DFT results

At the PBE level, hexagonal WC (space group P-6m2) shows a volume of the conventional unit cell (2 atoms) of 21.06 Å³.

According to PBE+D4, CdZnO₂ (space group No. 160) has a volume of the conventional unit cell (hexagonal axes) of 171.7 Å³ and a number of formula units Z of 3.

At the r2SCAN+rVV10 level, NH₄CN₇ (space group No. 4) shows a volume of the conventional unit cell of 247.8 Å³ and a number of atoms in the cell of 26.

At the r²SCAN level, Eu₃Sn (space group No. 221) shows a volume of the conventional unit cell of 128.2 Å³, a number of atoms in the cell of 4 and a volume per atom of 32.05 Å³.